DFT results

Formula; Space group; Theory; Result
Ac2 Fe1 Mn1 O6; Cmmm; r2SCAN+U; unit-cell volume (20 atoms) 251.8 Å³
As1 Hf2 K1 O6; Amm2; PBEsol; "volume of the conventional unit cell 273.5 Å³; number of atoms in the cell 20; volume per atom 13.67 Å³"
In2Nb4N3; P-6m2; r2SCAN; unit-cell volume (Z = 1) 127.5 Å³
romarchite (SnO); -; r2SCAN; volume of the conventional unit cell (Z = 2) 71.60 Å³